CsCuNpS3 (cesium copper neptunium sulfide) (Cmcm, No. 63) by r2SCAN+rVV10 -> electric field gradient V_zz at Cs 7.02 ×10²¹ V/m², cesium electric field gradient (EFG) asymmetry parameter 0.74, unsigned quadrupole coupling constant (QCC) of Cs 0.583 MHz, highest ν_NQR(Cs) 0.117 MHz, electric field gradient V_zz at Cu 0.80 ×10²¹ V/m², copper electric field gradient (EFG) asymmetry parameter 0.12
C16H12CoN6S2 (C2/c, No. 15) by r2SCAN+rVV10 -> E_hull 237 meV per atom, energy of cohesion 5.14 eV per atom, crystal density 1.66 g/cm³
Hf3TiC2S2 (P-3m1), +2.4% biaxial strain in the (0001) plane by DFT-r2SCAN -> lattice parameter along the a axis 3.417 angstrom, cell length c 23.29 angstrom, crystal density 9.470 g/cm³, mean distance to the closest neighbouring atom 2.371 angstrom, min. Ti–1NN distance 2.231 angstrom, distance from titanium to the furthest atom in its first coordination sphere 2.231 angstrom
Tb2MgGe2 (terbium magnesium germanide) (P4/mbm, No. 127) by DFT-r2SCAN -> modulus of rigidity (G) 61.4 GPa, Young's modulus E 146 GPa, Poisson's ratio (μ) 0.19, crystal density 7.21 g/cm³, bulk modulus B 78.7 GPa, universal anisotropy index A^U 0.42
RhPdZn4 intermetallic (C2/m, No. 12) by DFT-r2SCAN -> plasma energy 6.66 eV, rms Fermi velocity ⟨v_F²⟩^(1/2) 8.89 ×10⁵ m/s, ρ_0λ product 10.2 ×10⁻¹⁶ Ω m², smallest intraband plasma frequency 4.85 eV, ω_p,max 7.71 eV, resistivity–mean free path product along the best axis 8.09 ×10⁻¹⁶ Ω m²
La4Pd3Ag intermetallic (Pmm2, No. 25) by DFT-r2SCAN -> Δ_SC 0.13 meV, London magnetic penetration depth 58 nm, superconducting coherence length 480 nm, phonon-enhanced Sommerfeld coefficient 24 mJ/(K² mol of formula units), spin-summed Fermi-level DOS 0.81 per eV per atom, plasma energy ħω_p 4.2 eV
silver molybdate (110)/tin dioxide (100) heterostructure by r2SCAN+rVV10 with HSE06 band edges -> valence band step from the substrate to the film 1.75 eV, conduction band step from the substrate to the film 2.39 eV
Co5Ni4Ir intermetallic (P1, No. 1) by DFT-r2SCAN -> modulus of rigidity (G) 93.0 GPa, Young's modulus E 246 GPa, Poisson's ratio (μ) 0.32, crystal density 10.8 g/cm³, bulk modulus B 230 GPa, universal anisotropy index A^U 0.38